Calculated properties

formula & space group & system & theory & remark & result \\
\hline
CuYS$_{2}$ & P2/m, No. 10 & temperature: 300 K & r²SCAN & - & lattice thermal conductivity (κ$_{l}$) along [100] 2.2 W m-1 K-1; κ$_{L}$,b 3.1 W m-1 K-1; κ$_{L}$ along c 2.0 W m-1 K-1 \\
Sn3GeSe4 & Pm & - & r2SCAN+rVV10 and r2SCAN & - & single-crystal elastic constant C44 18.2 GPa; single-crystal elastic constant C55 21.0 GPa; single-crystal elastic constant C66 35.9 GPa; single-crystal elastic constant C15 -0.6 GPa; single-crystal elastic constant C25 1.0 GPa; single-crystal elastic constant C35 1.2 GPa \\
ZrScP$_{2}$ & R$\bar{3}$m, No. 166 & - & r²SCAN & - & single-crystal elastic constant C11 221 GPa; single-crystal elastic constant C12 60.6 GPa; single-crystal elastic constant C13 83.5 GPa; single-crystal elastic constant C33 196 GPa; single-crystal elastic constant C44 98.5 GPa; single-crystal elastic constant C14 29.6 GPa \\
ordered In$_{0.25}$Al$_{0.75}$As & P$\bar{4}$3m, No. 215 & - & r²SCAN & - & ΔH$_{f}$ -0.56 eV atom⁻¹ \\
amorphous silicon boron oxynitride (Si$_{0.62}$B$_{0.38}$O$_{1.102}$N$_{0.472}$) & - & - & r²SCAN & a learned potential made the glass & ε(0) 4.585 \\
Ca6CTeCl6 & P4/mmm & - & PBEsol & - & calculated band gap E$_{g}$ 0.00 eV \\
ordered Sc$_{2}$Mg$_{0.5}$Zn$_{0.5}$Al & R$\bar{3}$m, No. 166 & - & r²SCAN & - & optical reflectivity R at 450 nm 54 %; optical reflectivity R at 550 nm 56 %; optical reflectivity R at 633 nm 58 %; optical reflectivity R at 650 nm 58 % \\
Zn$_{2}$NiSr$_{2}$P$_{3}$ & P6$_{3}$/mmc, No. 194 & - & r²SCAN & - & single-crystal elastic constant C11 152 GPa; single-crystal elastic constant C12 45.3 GPa; single-crystal elastic constant C13 38.8 GPa; single-crystal elastic constant C33 130 GPa; single-crystal elastic constant C44 39.8 GPa \\
RuCoNi2 & Imm2 & +1.5% uniaxial strain along [001] & PBEsol & - & D(E) averaged from about 0.2 eV below to about 0.2 eV above E$_{F}$ 1.465 states/eV per atom; mean Fermi speed 2.217 10⁵ m/s; spin polarization near the Fermi level -14.16 %; maximum local spin moment 1.558 μ_B; strain energy 2.059 meV/atom; longitudinal stress in uniaxial tension (+) or compression (−) 4.367 GPa \\
Al$_{2}$MnSi & P6$_{3}$/mmc, No. 194 & - & PBEsol & - & lowest zone-center optical phonon frequency (negative if imaginary) 155.1 cm^-1 \\
NbW4Mo & C2/m & +1.5% uniaxial strain along [010] & HSE06 & - & calculated band gap E$_{g}$ 0.00 eV \\
Ca$_{4}$Sr$_{2}$Ba & P3m1, No. 156 & (11$\bar{2}$0) facet, d$_{slab}$ = 4.0 Å & r²SCAN & doubtful & D(E) averaged from about 0.2 eV below to about 0.2 eV above E$_{F}$ 1.548 states/eV per atom \\
ScHfAg & Cmcm & - & r²SCAN & - & d$_{NN}$(Sc–Ag) 2.97 Å; d$_{NN}$(Hf–Ag) 3.01 Å \\
Sr$_{4}$As$_{2}$O & I4/mmm, No. 139 & - & r2SCAN + SOC & - & ratio of electrical conductivity to relaxation time at 900 K without doping 0.00071 ×10¹⁸ per Ω m s \\
ZnCoMn & I4mm, No. 107 & - & r²SCAN & metallic, and in good metals electrons carry most of the heat & Pugh's ductility index (B/G) 1.78; longitudinal elastic wave velocity (v$_{l}$) 5.36 km s⁻¹; S-wave velocity V$_{S}$ 3.04 km s⁻¹; average speed of sound 3.38 km s⁻¹; Debye temperature θ$_{D}$ 433 K; minimum lattice thermal conductivity 1.2 W m-1 K-1 \\
SnCd$_{2}$La$_{5}$ & I4/mcm, No. 140 & - & HSE06 & - & D(E) averaged from about 0.4 eV below to about 0.4 eV above E$_{F}$ 0.964 states/eV per atom \\